Au6Cu2In (Immm) by SOGGA -> cell volume (Z = 2) 288.4 Å³
SmAlO3 (Imma) by r²SCAN -> cell volume 207.8 Å³, number of atoms in the cell 20
AgZnZr2 (P4/mmm) by TPSS -> volume of the conventional unit cell (Z = 1) 75.36 Å³
C4TaV5 (P4/m) by SevenNet-l3i5 (machine-learned potential) -> cell volume 98.79 Å³, number of formula units Z 1
GeMo2Si5W (Cm) by GGA-PBEsol -> cell volume 244.4 Å³, number of formula units Z 2, volume per atom 13.58 Å³
I6LiMnTi (P312) by r2SCAN+U+rVV10 -> unit cell volume (9 atoms) 301.4 Å³
Al3As7B2Ga2 (R3m) by GFN1-xTB (tight binding) -> unit cell volume (hexagonal axes, Z = 3) 834.7 Å³, volume per atom 19.87 Å³
Cl2Sn (P63/m) by r2SCAN+rVV10 -> unit-cell volume (18 atoms) 489.4 Å³, volume per atom 27.19 Å³
HgS (R3m) by Stillinger-Weber (force field) -> volume of the conventional unit cell (hexagonal axes, 18 atoms) 452.3 Å³
2H-S2Ta (P63/mmc) by LDA -> cell volume V (Z = 2) 107.3 Å³
Mn5P2Se2 (P-4m2) by r²SCAN -> unit cell volume (Z = 1) 190.6 Å³, volume per atom 21.18 Å³
La2N3OTa (Immm) by BEEF-vdW -> unit cell volume (Z = 2) 211.6 Å³
hexagonal O3TiZn by PET-OMat-S (machine-learned potential) -> conventional cell volume (hexagonal axes, Z = 6) 321.1 Å³
Mn7Pd (Fm-3m) by MS-PBEl (remark: doubtful) -> unit cell volume (32 atoms) 488.9 Å³
Mo3NbS8 (P-6m2) by PBE+D3(BJ) -> unit cell volume (12 atoms) 210.7 Å³
AlCu4GaScTi (P4/mmm) by AM05 -> unit cell volume (Z = 1) 109.7 Å³